Computed values

Au2Ag3 [R-3m] was studied in DFT-PBEsol, where its unit-cell volume (hexagonal axes) equals 250.9 Å³ and its number of atoms in the cell equals 15.
ScTaC2 [R3m] was studied in DFT-PBEsol, where its unit-cell volume (hexagonal axes) equals 142.6 Å³ and its number of atoms in the cell equals 12.
Within r2SCAN+rVV10, CdSn3Zn2O6 [Cmm2] is found to have a unit cell volume (24 atoms) of 403.0 Å³.
Within DFT-PBE, Cr3BSb [Cmcm] is found to have a unit cell volume of 266.0 Å³, a number of formula units Z of 4 and a volume per atom of 13.30 Å³.
YZr3N4 [Pm-3m] was studied in DFT (LDA), where its unit-cell volume (8 atoms) equals 95.78 Å³.
Within DFT-PBEsol, HfZrTi2As2 [Cmcm] is found to have a unit-cell volume (24 atoms) of 408.3 Å³.
Within DFT-HSE06, Li2InGeO3N [Pmn21] is found to have a volume of the conventional unit cell (16 atoms) of 185.3 Å³.
Ba3In2Zn [P4/mmm] was studied in PET-OMAD-S (machine-learned potential), where its unit cell volume (6 atoms) equals 209.7 Å³ and its volume per atom equals 34.95 Å³.